| Compound | Symmetry | Functional | Result |
|---|---|---|---|
| monoclinic C10H10Cl2CoN2O2 | C2/c | r²SCAN+rVV10 | magnitude of e²qQ/h at the Co site 15.4 MHz; highest nuclear quadrupole resonance frequency of cobalt 3.20 MHz; EFG tensor eigenvalue Vzz for O 12.0 ×10²¹ V/m²; asymmetry parameter of the electric field gradient at O 0.83; magnitude of e²qQ/h at the O site 7.45 MHz; highest nuclear quadrupole resonance frequency of oxygen 2.03 MHz |
| tetragonal MnNi2AgN | P4/mmm | DFT-r2SCAN | magnitude of e²qQ/h at the N site 1.13 MHz; highest nuclear quadrupole resonance frequency of nitrogen 0.850 MHz |
| monoclinic CaMg2F6 | C2/m | DFT-r2SCAN | magnitude of e²qQ/h at the Mg site 2.91 MHz; highest nuclear quadrupole resonance frequency of magnesium 0.823 MHz |
| hexagonal Pd6Ge2S | P-62m | DFT-r2SCAN | magnitude of e²qQ/h at the S site 9.85 MHz; highest nuclear quadrupole resonance frequency of sulfur 4.92 MHz |